DFT results

With r2SCAN+rVV10, we obtain for Sr2SnTeSe5 [Cmc21, no. 36] a partial DOS of Sr 4d states at EF per eV and Sr atom of 0.024, a partial DOS of Sn 5s states at EF per eV and Sn atom of 0.13, a partial DOS of Sn 5p states at EF per eV and Sn atom of 0.11, a partial DOS of Te 5s states at EF per eV and Te atom of 0.010, a partial DOS of Te 5p states at EF per eV and Te atom of 0.22 and a partial DOS of Se 4p states at EF per eV and Se atom of 0.084. Calculations on Co3Ni2 [P4/mmm] with DFT-r2SCAN (remark: doubtful: it includes the strain energy of another functional's geometry) yield a ΔHf of -0.01 eV/atom. Calculations on a free-standing 2D crystal of ordered W0.6Mo0.4S2 with BLYP yield an ionization energy of 5.47 eV. Calculations on holes in LiGaSi2O6 clinopyroxene [C2/c, no. 15] with r2SCAN + spin-orbit coupling yield a (PF/τ)_max (300 K) of 13 ×10¹⁰ W/(m K² s), a (PF/τ)_max (600 K) of 22 ×10¹⁰ W/(m K² s) and a (PF/τ)_max (900 K) of 25 ×10¹⁰ W/(m K² s). Calculations on YAs3O9 [Cc, no. 9] with DFT-r2SCAN yield a ΔHf of -1.81 eV/atom. Calculations on Sc2TiSi3 [Cmcm, no. 63] with DFT-r2SCAN yield a cell volume per atom of 16.9 Å^3/atom. Calculations on C14H8O2N2Br2 [P-1] with r2SCAN+rVV10 shifted to the HSE06 gap yield a calculated absorption threshold measured from the band-gap energy of 0.79 eV, a photon energy hν at the 10 per micron onset of direct absorption of 2.26 eV, a direct absorption coefficient at 589 nm of 0.00 per μm and a η_max of an ideal 0.5 μm thick solar cell (direct transitions only) of 7.9 %. With DFT-r2SCAN, we obtain for Ca2Ni3AgSb4 [P-4m2, no. 115] a colour parameter L* of 64, a CIELAB a* (+ red, − green) of 11, a CIELAB b* of -9 and a metric chroma C*ab of 14. Calculations on RbRuF6 [R-3m, no. 166] with DFT-r2SCAN yield an antiferromagnetic ordering temperature of 5.7 K, a T_ord (mean field) of 7.8 K, a Weiss temperature of -7.8 K, a magnon bandwidth of 1.4 meV and a maximum spin-wave velocity of 0.64 km/s. Calculations on Cr on Cu's site in Cu2HgSiTe3Se [Cm] (in the growth that favours it most) with r2SCAN+rVV10 with HSE06 band edges (remark: further charges may be stable) yield a defect formation energy of the +1 charge state for EF at the valence band edge of 1.17 eV and a defect formation energy of the 0 charge state for EF at the valence band edge of 1.64 eV. With r2SCAN+rVV10, we obtain for Ac2O2Te [I4/mmm, no. 139] a cell volume per atom of 24.3 Å^3/atom. Calculations on Y2CoReCSi2 [Cm, no. 8] with PET-OMat-S (machine-learned potential) yield a G_VRH of 69.80 GPa, an E_VRH of 177.0 GPa, a polycrystalline Poisson's ratio ν (Hill average) of 0.268, a polycrystalline longitudinal sound velocity of 5.574 km/s, a shear sound speed (polycrystalline) of 3.139 km/s and a θD from elastic constants of 408.9 K. With DFT-HSE06, we obtain for YbPdF6 [R-3, no. 148] a calculated energy gap of 2.43 eV. With DFT-r2SCAN, we obtain for Mo2Fe21C6 [Fm-3m] a ρ_calc of 8.22 g cm⁻³, an energy relative to competing phases of 164 meV per atom, a cohesive energy Ec of 5.20 eV/atom and an electronic density of states at the Fermi level N(EF) of 0.56 per eV per atom. With r2SCAN+rVV10 shifted to the HSE06 gap, we obtain for Tl2UPu2Se6 [C2/m, no. 12] a refractive index at 589 nm normal to the ab plane of 2.60, an index of refraction along a at a wavelength of 589 nm of 3.56 and a refractive index along the b axis at 589 nm of 3.64. With DFT-r2SCAN, we obtain for Nb5As4 [I4/m, no. 87] a 4d orbital population per Nb atom (occupied states) of 4.3, a DOS-weighted average of E − EF over occupied Nb 4d states of -2.36 eV, a 4s orbital population per As atom (occupied states) of 1.5, a DOS-weighted average of E − EF over occupied As 4s states of -11.25 eV, a 4p orbital population per As atom (occupied states) of 3.5 and a DOS-weighted average of E − EF over occupied As 4p states of -3.38 eV. Calculations on YPt6Zn [P4/mmm] with DFT-r2SCAN yield an Y-site Vzz of -0.95 ×10²¹ V/m², an EFG asymmetry parameter η at the Y site of 0.00, a Zn-site Vzz of -0.43 ×10²¹ V/m², an EFG asymmetry parameter η at the Zn site of 0.00, a Zn quadrupolar coupling magnitude of 1.25 MHz and a highest nuclear quadrupole resonance frequency of zinc of 0.376 MHz. Calculations on the (010) surface of MoRu3 [Pmmn] (ending in half a plane of Ru over MoRu) with DFT-r2SCAN yield an E_surf of 3.23 J/m^2. With DFT-r2SCAN, we obtain for Ca2IrB10 [Pbam, no. 55] a Ca-site Vzz of 1.53 ×10²¹ V/m², an EFG asymmetry parameter η at the Ca site of 0.02, a Ca quadrupolar coupling magnitude of 1.51 MHz and a highest nuclear quadrupole resonance frequency of calcium of 0.324 MHz. Calculations on the (10-10) HfWN2 surface [P-6m2, no. 187] with DFT-r2SCAN yield an E_surf of 2.16 J/m^2. Calculations on CaMn2O2(PO4)2 [Fddd, no. 70] with r2SCAN+U and HSE06 yield a highest LO frequency of the IR-active modes of 1143 cm^-1. With r2SCAN+rVV10, we obtain for Y5SiBi4 [I4/m] a density of states at the Fermi level with spin-orbit coupling of 0.23 per eV per atom. With r2SCAN+U+rVV10, we obtain for Mn2H2I7 [P1] an average net Bader charge per Mn atom of 1.21 e, an average net Bader charge per H atom of -0.01 e and an average net Bader charge per I atom of -0.34 e. With DFT-r2SCAN, we obtain for MgCr4S8 [R-3m, no. 166] a shear modulus μ of 34.1 GPa, an elastic modulus (E) of 86.2 GPa, a Poisson's ratio σ of 0.26, a ρ_calc of 3.41 g cm⁻³, an inverse volume compressibility of 60.4 GPa and a universal anisotropy factor AU of 0.15.